Simulation summary

TiRh2Zn in P4/mmm | r2SCAN meta-GGA | electric field gradient V$_{zz}$ at Zn: 0.20 ×10²¹ V/m² | η$_{Q}$(Zn): 0.00 | Zn NQCC (absolute value): 0.583 MHz | max. NQR freq. (Zn): 0.175 MHz
CaSe2O6 in P21/c | r2SCAN meta-GGA | electric field gradient V$_{zz}$ at Ca: 2.64 ×10²¹ V/m² | η$_{Q}$(Ca): 0.48 | Ca NQCC (absolute value): 2.61 MHz | max. NQR freq. (Ca): 0.545 MHz
trigonal TlCrTeO$_{6}$ in P$\bar{3}$1c, #163 | r2SCAN meta-GGA | electric field gradient V$_{zz}$ at Te: 4.04 ×10²¹ V/m² | η$_{Q}$(Te): 0.01 | electric field gradient V$_{zz}$ at O: -10.8 ×10²¹ V/m² | η$_{Q}$(O): 0.91 | O NQCC (absolute value): 6.67 MHz | max. NQR freq. (O): 1.79 MHz
tetragonal CaAu$_{4}$Cd$_{2}$ in I4/mmm, #139 | r2SCAN meta-GGA | electric field gradient V$_{zz}$ at Ca: 0.47 ×10²¹ V/m² | η$_{Q}$(Ca): 0.00 | Ca NQCC (absolute value): 0.466 MHz | max. NQR freq. (Ca): 0.100 MHz | η$_{Q}$(Cd): 0.00
rhombohedral Ba$_{4}$YPd$_{3}$O$_{12}$ in R$\bar{3}$m, #166 | r2SCAN meta-GGA | electric field gradient V$_{zz}$ at Y: -0.27 ×10²¹ V/m² | η$_{Q}$(Y): 0.00
monoclinic CsKMnI$_{4}$ in P2$_{1}$/m, #11 | r2SCAN+U+rVV10 | electric field gradient V$_{zz}$ at Cs: -3.07 ×10²¹ V/m² | η$_{Q}$(Cs): 0.58 | Cs NQCC (absolute value): 0.254 MHz | max. NQR freq. (Cs): 0.053 MHz | electric field gradient V$_{zz}$ at K: -0.78 ×10²¹ V/m² | η$_{Q}$(K): 0.70
cubic Y$_{12}$Ni$_{6}$Pd in Im$\bar{3}$, #204 | r2SCAN meta-GGA | electric field gradient V$_{zz}$ at Y: -3.43 ×10²¹ V/m² | η$_{Q}$(Y): 0.29 | electric field gradient V$_{zz}$ at Ni: 5.75 ×10²¹ V/m² | η$_{Q}$(Ni): 0.95 | Ni NQCC (absolute value): 22.5 MHz | max. NQR freq. (Ni): 12.9 MHz
monoclinic At$_{2}$Br in C2, #5 | r2SCAN+rVV10 | electric field gradient V$_{zz}$ at Br: -39.7 ×10²¹ V/m² | η$_{Q}$(Br): 0.96 | Br NQCC (absolute value): 296 MHz | max. NQR freq. (Br): 169 MHz